Calculated properties

Compound, Symmetry, Theory, Result
PtRh3CsGe3, Cmmm, r2SCAN, conventional cell volume 684.5 Å³; number of formula units Z 4
Pt8Nb3Ta, Immm, PBEsol, conventional cell volume (24 atoms) 382.5 Å³
AlYF6, Fm-3m, r2SCAN0, conventional cell volume 495.0 Å³; number of atoms in the cell 32
La3Y2ScO9, P3m1, r2SCAN, conventional cell volume (Z = 1) 218.4 Å³
ClOF8As, Pna21, r2SCAN+rVV10, conventional cell volume (Z = 4) 582.1 Å³
Co6Cu, R-3m, SevenNet-l3i5 (machine-learned potential), "conventional cell volume (hexagonal axes, Z = 3) 232.4 Å³"
CuCd2Ti6, Fmmm, HSE06, conventional cell volume 626.1 Å³; number of atoms in the cell 36
La3S4, I-43d, PBE, conventional cell volume (Z = 4) 668.6 Å³
ScCrO3, Pnma, r2SCAN+U+rVV10, conventional cell volume 197.8 Å³; number of atoms in the cell 20
Tl4BaSnTe4, R-3m, r2SCAN+rVV10, "conventional cell volume (hexagonal axes, Z = 3) 1073 Å³; volume per atom 35.76 Å³"
Ti3Ge5As, C2, optPBE-vdW, conventional cell volume 294.4 Å³; number of formula units Z 2; volume per atom 16.36 Å³
Zn5Ta, Cmmm, r2SCAN, conventional cell volume 174.8 Å³; number of formula units Z 2; volume per atom 14.57 Å³
Zr4CN3, R-3m, r2SCAN, conventional cell volume (hexagonal axes) 295.9 Å³; number of formula units Z 3
AlGa2B3P6, Cm, PET-MAD-S 1.6+D3(BJ) (machine-learned potential), conventional cell volume (24 atoms) 373.5 Å³
Mg5Zn3O8, I4/mmm, PBEsol, conventional cell volume 304.3 Å³; number of formula units Z 2; volume per atom 9.510 Å³
HfS2, R-3m, HSE06+D3, conventional cell volume (hexagonal axes) 413.5 Å³; number of formula units Z 6